First-principles data

- CdBe3Se4 (Pmn21), carriers: holes: PBEsol, with HSE06's band energies hole mobility from full matrix elements, along the best axis 200 cm²/(V s), weighted hole mobility, the mobility times the density-of-states mass to the power 3/2 55 cm²/(V s), momentum relaxation time of holes 38 fs, size of the Seebeck coefficient with 10¹⁸ holes per cm³, by that model 390 μV/K, acoustic phonons' share of the holes' resistance, to the nearest 5% 5 %, holes' density-of-states mass on HSE06's bands 0.61 mₑ